DFT results

When Hf4ZrAl3C7 in P3m1 is calculated with phonons alone in PBEsol, at 300 K, with spin-orbit coupling, the ρph(300 K) with SOC is 23.36 micro-ohm cm and the electron MFP at 300 K, SOC included is 19.5 nm.